InₓGa₁₋ₓAs (x = 0.3125)/InₓAl₁₋ₓP (x = 0.6875) heterojunction, strained to In₀.₂₅Ga₀.₇₅As (001) by HSE06 with spin–orbit coupling → electron barrier from In₀.₃₁₂₅Ga₀.₆₈₇₅As into In₀.₆₈₇₅Al₀.₃₁₂₅P 0.643 eV, hole barrier from In₀.₃₁₂₅Ga₀.₆₈₇₅As into In₀.₆₈₇₅Al₀.₃₁₂₅P 0.637 eV, calculated Eg(In₀.₃₁₂₅Ga₀.₆₈₇₅As) 0.809 eV, calculated Eg(In₀.₆₈₇₅Al₀.₃₁₂₅P) 2.09 eV
CdS₁₋ₓTeₓ (x = 0.0625)/ZnₓCd₁₋ₓSe (x = 0.3125) heterojunction, strained to Zn₀.₃₁₂₅Cd₀.₆₈₇₅Se (001) by HSE06 with spin–orbit coupling → electron barrier from CdS₀.₉₃₇₅Te₀.₀₆₂₅ into Zn₀.₃₁₂₅Cd₀.₆₈₇₅Se 0.049 eV, hole barrier from CdS₀.₉₃₇₅Te₀.₀₆₂₅ into Zn₀.₃₁₂₅Cd₀.₆₈₇₅Se -0.236 eV, calculated Eg(CdS₀.₉₃₇₅Te₀.₀₆₂₅) 1.763 eV, calculated Eg(Zn₀.₃₁₂₅Cd₀.₆₈₇₅Se) 1.577 eV
InAs₁₋ₓPₓ (x = 0.625)/InₓGa₁₋ₓAs (x = 0.625) heterojunction, strained to InP (001) by HSE06 with spin–orbit coupling → electron barrier from InAs₀.₃₇₅P₀.₆₂₅ into In₀.₆₂₅Ga₀.₃₇₅As -0.197 eV, hole barrier from InAs₀.₃₇₅P₀.₆₂₅ into In₀.₆₂₅Ga₀.₃₇₅As -0.223 eV, calculated Eg(InAs₀.₃₇₅P₀.₆₂₅) 0.956 eV, calculated Eg(In₀.₆₂₅Ga₀.₃₇₅As) 0.536 eV
PbSnO₃/SrSnO₃ heterojunction, strained to SrSnO₃ (001) by a dielectric-dependent hybrid with spin–orbit coupling (remark: this method failed a lab check: barrier for electrons) → electron barrier from PbSnO₃ into SrSnO₃ 0.040 eV
PbTiO₃/AgSbO₃ heterojunction, strained to SrTiO₃ (001) by a dielectric-dependent hybrid with spin–orbit coupling (remark: this method failed a lab check: barrier for electrons) → electron barrier from PbTiO₃ into AgSbO₃ -1.916 eV
Si₁₋ₓGeₓ (x = 0.78125)/Si₁₋ₓSnₓ (x = 0.125) heterojunction, strained to Si₀.₂₅Ge₀.₇₅ (110) by HSE06 with spin–orbit coupling → electron barrier from Si₀.₂₁₈₇₅Ge₀.₇₈₁₂₅ into Si₀.₈₇₅Sn₀.₁₂₅ -0.374 eV, hole barrier from Si₀.₂₁₈₇₅Ge₀.₇₈₁₂₅ into Si₀.₈₇₅Sn₀.₁₂₅ 0.282 eV, calculated Eg(Si₀.₂₁₈₇₅Ge₀.₇₈₁₂₅) 0.937 eV, calculated Eg(Si₀.₈₇₅Sn₀.₁₂₅) 0.845 eV
In0.0625Al0.9375N/Al0.1875Ga0.8125N on AlN(0001) by HSE06 with spin–orbit coupling → electron barrier from In₀.₀₆₂₅Al₀.₉₃₇₅N into Al₀.₁₈₇₅Ga₀.₈₁₂₅N -0.732 eV, calculated Eg(In₀.₀₆₂₅Al₀.₉₃₇₅N) 4.974 eV, calculated Eg(Al₀.₁₈₇₅Ga₀.₈₁₂₅N) 3.693 eV
Si₁₋ₓSnₓ (x = 0.03125)/Si₁₋ₓGeₓ (x = 0.9375) heterojunction, strained to Si₀.₂₅Ge₀.₇₅ (001) by HSE06 with spin–orbit coupling → electron barrier from Si₀.₉₆₈₇₅Sn₀.₀₃₁₂₅ into Si₀.₀₆₂₅Ge₀.₉₃₇₅ 0.671 eV, hole barrier from Si₀.₉₆₈₇₅Sn₀.₀₃₁₂₅ into Si₀.₀₆₂₅Ge₀.₉₃₇₅ -0.551 eV, calculated Eg(Si₀.₉₆₈₇₅Sn₀.₀₃₁₂₅) 0.659 eV, calculated Eg(Si₀.₀₆₂₅Ge₀.₉₃₇₅) 0.778 eV
In₀.₅Al₀.₁₂₅Ga₀.₃₇₅As/In₀.₄₃₇₅Al₀.₅₆₂₅As₀.₇₅P₀.₂₅ heterojunction, strained to InP (001) by HSE06 with spin–orbit coupling → electron barrier from In₀.₅Al₀.₁₂₅Ga₀.₃₇₅As into In₀.₄₃₇₅Al₀.₅₆₂₅As₀.₇₅P₀.₂₅ 0.586 eV, hole barrier from In₀.₅Al₀.₁₂₅Ga₀.₃₇₅As into In₀.₄₃₇₅Al₀.₅₆₂₅As₀.₇₅P₀.₂₅ 0.260 eV, calculated Eg(In₀.₅Al₀.₁₂₅Ga₀.₃₇₅As) 0.825 eV, calculated Eg(In₀.₄₃₇₅Al₀.₅₆₂₅As₀.₇₅P₀.₂₅) 1.67 eV
AlP/Al₀.₁₈₇₅Ga₀.₈₁₂₅As₀.₁₂₅P₀.₈₇₅ heterojunction, strained to GaAs (001) by HSE06 with spin–orbit coupling → electron barrier from AlP into Al₀.₁₈₇₅Ga₀.₈₁₂₅As₀.₁₂₅P₀.₈₇₅ 0.363 eV, hole barrier from AlP into Al₀.₁₈₇₅Ga₀.₈₁₂₅As₀.₁₂₅P₀.₈₇₅ -0.556 eV, calculated Eg(AlP) 1.89 eV, calculated Eg(Al₀.₁₈₇₅Ga₀.₈₁₂₅As₀.₁₂₅P₀.₈₇₅) 1.69 eV
AlAs0.4375Sb0.5625/In0.375Ga0.625As on InP(110) by HSE06 with spin–orbit coupling → electron barrier from AlAs₀.₄₃₇₅Sb₀.₅₆₂₅ into In₀.₃₇₅Ga₀.₆₂₅As -0.828 eV, hole barrier from AlAs₀.₄₃₇₅Sb₀.₅₆₂₅ into In₀.₃₇₅Ga₀.₆₂₅As 0.004 eV, calculated Eg(AlAs₀.₄₃₇₅Sb₀.₅₆₂₅) 1.399 eV, calculated Eg(In₀.₃₇₅Ga₀.₆₂₅As) 0.575 eV
SrZrO₃/KNbO₃ heterojunction, strained to SrSn₀.₇₅Ti₀.₂₅O₃ (001) by a dielectric-dependent hybrid with spin–orbit coupling (remark: this method failed a lab check: barrier for electrons) → electron barrier from SrZrO₃ into KNbO₃ -2.472 eV
Cd0.875Mg0.125S/Cd0.25Mg0.75S on ZnSe(001) by HSE06 with spin–orbit coupling → electron barrier from Cd₀.₈₇₅Mg₀.₁₂₅S into Cd₀.₂₅Mg₀.₇₅S 0.868 eV, hole barrier from Cd₀.₈₇₅Mg₀.₁₂₅S into Cd₀.₂₅Mg₀.₇₅S 0.533 eV, calculated Eg(Cd₀.₈₇₅Mg₀.₁₂₅S) 2.303 eV, calculated Eg(Cd₀.₂₅Mg₀.₇₅S) 3.704 eV
β-Al0.25Ga1.75O3/β-Al1.5In0.5O3 on β-Al1.5In0.5O3(−201) by a dielectric-dependent hybrid with spin–orbit coupling → electron barrier from β-Al₀.₂₅Ga₁.₇₅O₃ into β-Al₁.₅In₀.₅O₃ 0.842 eV, calculated Eg(β-Al₀.₂₅Ga₁.₇₅O₃) 5.207 eV, calculated Eg(β-Al₁.₅In₀.₅O₃) 6.111 eV
InP/MgSe₁₋ₓTeₓ (x = 0.0625) heterojunction, strained to InP (110) by HSE06 with spin–orbit coupling (remark: this method failed a lab check: barrier for electrons) → electron barrier from InP into MgSe₀.₉₃₇₅Te₀.₀₆₂₅ 0.755 eV
β-(AlₓGa₁₋ₓ)₂O₃ (x = 0.125)/β-(AlₓGa₁₋ₓ)₂O₃ (x = 0.375) heterojunction, strained to β-Ga₂O₃ (−201) by a dielectric-dependent hybrid with spin–orbit coupling → electron barrier from β-Al₀.₂₅Ga₁.₇₅O₃ into β-Al₀.₇₅Ga₁.₂₅O₃ 0.402 eV, calculated Eg(β-Al₀.₂₅Ga₁.₇₅O₃) 5.25 eV, calculated Eg(β-Al₀.₇₅Ga₁.₂₅O₃) 5.73 eV
GaAs₁₋ₓPₓ (x = 0.0625)/InₓGa₁₋ₓAs (x = 0.125) heterojunction, strained to GaAs (001) by HSE06 with spin–orbit coupling → electron barrier from GaAs₀.₉₃₇₅P₀.₀₆₂₅ into In₀.₁₂₅Ga₀.₈₇₅As -0.183 eV, hole barrier from GaAs₀.₉₃₇₅P₀.₀₆₂₅ into In₀.₁₂₅Ga₀.₈₇₅As -0.0819 eV, calculated Eg(GaAs₀.₉₃₇₅P₀.₀₆₂₅) 1.35 eV, calculated Eg(In₀.₁₂₅Ga₀.₈₇₅As) 1.09 eV
In0.0625Ga0.9375As0.5P0.5/In0.3125Al0.6875As0.375P0.625 on GaAs(001) by HSE06 with spin–orbit coupling → electron barrier from In₀.₀₆₂₅Ga₀.₉₃₇₅As₀.₅P₀.₅ into In₀.₃₁₂₅Al₀.₆₈₇₅As₀.₃₇₅P₀.₆₂₅ -0.092 eV, hole barrier from In₀.₀₆₂₅Ga₀.₉₃₇₅As₀.₅P₀.₅ into In₀.₃₁₂₅Al₀.₆₈₇₅As₀.₃₇₅P₀.₆₂₅ 0.457 eV, calculated Eg(In₀.₀₆₂₅Ga₀.₉₃₇₅As₀.₅P₀.₅) 1.662 eV, calculated Eg(In₀.₃₁₂₅Al₀.₆₈₇₅As₀.₃₇₅P₀.₆₂₅) 2.026 eV
Al₀.₇₅Ga₀.₂₅As₀.₈₁₂₅Sb₀.₁₈₇₅/InₓAl₁₋ₓAs (x = 0.1875) heterojunction, strained to InP (001) by HSE06 with spin–orbit coupling → electron barrier from Al₀.₇₅Ga₀.₂₅As₀.₈₁₂₅Sb₀.₁₈₇₅ into In₀.₁₈₇₅Al₀.₈₁₂₅As -0.009 eV, hole barrier from Al₀.₇₅Ga₀.₂₅As₀.₈₁₂₅Sb₀.₁₈₇₅ into In₀.₁₈₇₅Al₀.₈₁₂₅As 0.271 eV, calculated Eg(Al₀.₇₅Ga₀.₂₅As₀.₈₁₂₅Sb₀.₁₈₇₅) 1.491 eV, calculated Eg(In₀.₁₈₇₅Al₀.₈₁₂₅As) 1.753 eV
GaAs0.1875P0.8125/In0.0625Al0.9375P on GaAs0.1875P0.8125(001) by HSE06 with spin–orbit coupling → electron barrier from GaAs₀.₁₈₇₅P₀.₈₁₂₅ into In₀.₀₆₂₅Al₀.₉₃₇₅P -0.551 eV, hole barrier from GaAs₀.₁₈₇₅P₀.₈₁₂₅ into In₀.₀₆₂₅Al₀.₉₃₇₅P 0.650 eV, calculated Eg(GaAs₀.₁₈₇₅P₀.₈₁₂₅) 2.120 eV, calculated Eg(In₀.₀₆₂₅Al₀.₉₃₇₅P) 2.219 eV
Al0.1875Ga0.8125As/In0.25Ga0.75As0.0625P0.9375 on GaAs(001) by HSE06 with spin–orbit coupling → electron barrier from Al₀.₁₈₇₅Ga₀.₈₁₂₅As into In₀.₂₅Ga₀.₇₅As₀.₀₆₂₅P₀.₉₃₇₅ 0.138 eV, hole barrier from Al₀.₁₈₇₅Ga₀.₈₁₂₅As into In₀.₂₅Ga₀.₇₅As₀.₀₆₂₅P₀.₉₃₇₅ 0.250 eV, calculated Eg(Al₀.₁₈₇₅Ga₀.₈₁₂₅As) 1.53 eV, calculated Eg(In₀.₂₅Ga₀.₇₅As₀.₀₆₂₅P₀.₉₃₇₅) 1.92 eV
AlAs₁₋ₓSbₓ (x = 0.375)/InₓGa₁₋ₓAs (x = 0.625) heterojunction, strained to InP (001) by HSE06 with spin–orbit coupling → electron barrier from AlAs₀.₆₂₅Sb₀.₃₇₅ into In₀.₆₂₅Ga₀.₃₇₅As -0.887 eV, hole barrier from AlAs₀.₆₂₅Sb₀.₃₇₅ into In₀.₆₂₅Ga₀.₃₇₅As -0.099 eV, calculated Eg(AlAs₀.₆₂₅Sb₀.₃₇₅) 1.523 eV, calculated Eg(In₀.₆₂₅Ga₀.₃₇₅As) 0.536 eV
In₀.₆₈₇₅Al₀.₂₅Ga₀.₀₆₂₅Sb/In₀.₅Al₀.₂₅Ga₀.₂₅Sb heterojunction, strained to InSb (001) by HSE06 with spin–orbit coupling → electron barrier from In₀.₆₈₇₅Al₀.₂₅Ga₀.₀₆₂₅Sb into In₀.₅Al₀.₂₅Ga₀.₂₅Sb -0.0384 eV, hole barrier from In₀.₆₈₇₅Al₀.₂₅Ga₀.₀₆₂₅Sb into In₀.₅Al₀.₂₅Ga₀.₂₅Sb -0.0653 eV, calculated Eg(In₀.₆₈₇₅Al₀.₂₅Ga₀.₀₆₂₅Sb) 0.320 eV, calculated Eg(In₀.₅Al₀.₂₅Ga₀.₂₅Sb) 0.217 eV
HgₓMg₁₋ₓSe (x = 0.125)/Hg₀.₅₆₂₅Cd₀.₄₃₇₅S₀.₈₇₅Te₀.₁₂₅ heterojunction, strained to InP (001) by HSE06 with spin–orbit coupling → electron barrier from Hg₀.₁₂₅Mg₀.₈₇₅Se into Hg₀.₅₆₂₅Cd₀.₄₃₇₅S₀.₈₇₅Te₀.₁₂₅ -1.257 eV, hole barrier from Hg₀.₁₂₅Mg₀.₈₇₅Se into Hg₀.₅₆₂₅Cd₀.₄₃₇₅S₀.₈₇₅Te₀.₁₂₅ -0.638 eV, calculated Eg(Hg₀.₁₂₅Mg₀.₈₇₅Se) 2.630 eV, calculated Eg(Hg₀.₅₆₂₅Cd₀.₄₃₇₅S₀.₈₇₅Te₀.₁₂₅) 0.736 eV
Al0.0625Ga0.9375As0.1875Sb0.8125/GaAs0.5Sb0.5 on In0.5Al0.5As(110) by HSE06 with spin–orbit coupling → electron barrier from Al₀.₀₆₂₅Ga₀.₉₃₇₅As₀.₁₈₇₅Sb₀.₈₁₂₅ into GaAs₀.₅Sb₀.₅ -0.244 eV, hole barrier from Al₀.₀₆₂₅Ga₀.₉₃₇₅As₀.₁₈₇₅Sb₀.₈₁₂₅ into GaAs₀.₅Sb₀.₅ 0.316 eV, calculated Eg(Al₀.₀₆₂₅Ga₀.₉₃₇₅As₀.₁₈₇₅Sb₀.₈₁₂₅) 0.673 eV, calculated Eg(GaAs₀.₅Sb₀.₅) 0.744 eV
BiAl0.5Sc0.5O3–AgNbO3 heterointerface, strained to Ba0.5Pb0.5TiO3 (001) by a dielectric-dependent hybrid with spin–orbit coupling (remark: this method failed a lab check: barrier for electrons) → electron barrier from BiAl₀.₅Sc₀.₅O₃ into AgNbO₃ -1.010 eV
InₓGa₁₋ₓAs (x = 0.0625)/AlₓGa₁₋ₓAs (x = 0.4375) heterojunction, strained to GaAs (001) by HSE06 with spin–orbit coupling → electron barrier from In₀.₀₆₂₅Ga₀.₉₃₇₅As into Al₀.₄₃₇₅Ga₀.₅₆₂₅As 0.442 eV, hole barrier from In₀.₀₆₂₅Ga₀.₉₃₇₅As into Al₀.₄₃₇₅Ga₀.₅₆₂₅As 0.282 eV, calculated Eg(In₀.₀₆₂₅Ga₀.₉₃₇₅As) 1.19 eV, calculated Eg(Al₀.₄₃₇₅Ga₀.₅₆₂₅As) 1.92 eV
InP/InₓGa₁₋ₓP (x = 0.875) heterojunction, strained to InP (110) by HSE06 with spin–orbit coupling → electron barrier from InP into In₀.₈₇₅Ga₀.₁₂₅P -0.0314 eV, hole barrier from InP into In₀.₈₇₅Ga₀.₁₂₅P -0.0393 eV, calculated Eg(InP) 1.38 eV, calculated Eg(In₀.₈₇₅Ga₀.₁₂₅P) 1.31 eV
Si0.46875Ge0.53125/Si on Si(110) by HSE06 with spin–orbit coupling → electron barrier from Si₀.₄₆₈₇₅Ge₀.₅₃₁₂₅ into Si -0.115 eV, hole barrier from Si₀.₄₆₈₇₅Ge₀.₅₃₁₂₅ into Si 0.574 eV, calculated Eg(Si₀.₄₆₈₇₅Ge₀.₅₃₁₂₅) 0.663 eV, calculated Eg(Si) 1.123 eV
In₀.₃₇₅Ga₀.₆₂₅As₀.₀₆₂₅Sb₀.₉₃₇₅/In₀.₄₃₇₅Al₀.₅₆₂₅As₀.₆₈₇₅Sb₀.₃₁₂₅ heterojunction, strained to In₀.₁₂₅Al₀.₈₇₅Sb (001) by HSE06 with spin–orbit coupling → electron barrier from In₀.₃₇₅Ga₀.₆₂₅As₀.₀₆₂₅Sb₀.₉₃₇₅ into In₀.₄₃₇₅Al₀.₅₆₂₅As₀.₆₈₇₅Sb₀.₃₁₂₅ 0.123 eV, hole barrier from In₀.₃₇₅Ga₀.₆₂₅As₀.₀₆₂₅Sb₀.₉₃₇₅ into In₀.₄₃₇₅Al₀.₅₆₂₅As₀.₆₈₇₅Sb₀.₃₁₂₅ 0.429 eV, calculated Eg(In₀.₃₇₅Ga₀.₆₂₅As₀.₀₆₂₅Sb₀.₉₃₇₅) 0.246 eV, calculated Eg(In₀.₄₃₇₅Al₀.₅₆₂₅As₀.₆₈₇₅Sb₀.₃₁₂₅) 0.799 eV
In0.25Ga0.75As0.375P0.625/GaAs on GaAs(110) by HSE06 with spin–orbit coupling → electron barrier from In₀.₂₅Ga₀.₇₅As₀.₃₇₅P₀.₆₂₅ into GaAs -0.075 eV, hole barrier from In₀.₂₅Ga₀.₇₅As₀.₃₇₅P₀.₆₂₅ into GaAs -0.235 eV, calculated Eg(In₀.₂₅Ga₀.₇₅As₀.₃₇₅P₀.₆₂₅) 1.614 eV, calculated Eg(GaAs) 1.304 eV
InₓAl₁₋ₓAs (x = 0.25)/AlAs₁₋ₓPₓ (x = 0.75) heterojunction, strained to GaAs (001) by HSE06 with spin–orbit coupling → electron barrier from In₀.₂₅Al₀.₇₅As into AlAs₀.₂₅P₀.₇₅ -0.414 eV, hole barrier from In₀.₂₅Al₀.₇₅As into AlAs₀.₂₅P₀.₇₅ 0.493 eV, calculated Eg(In₀.₂₅Al₀.₇₅As) 1.791 eV, calculated Eg(AlAs₀.₂₅P₀.₇₅) 1.870 eV